Q: What does SevenNet-0 (machine-learned potential) give for In2AlGaMg2O8 in Pm?
A: The unit cell volume (14 atoms) is 165.1 Å³.

Q: What does r²SCAN+rVV10 give for Li17Mg5Pd7Ge7Te4 in R3m, rhombohedral?
A: The unit cell volume (hexagonal axes, 120 atoms) is 1974 Å³.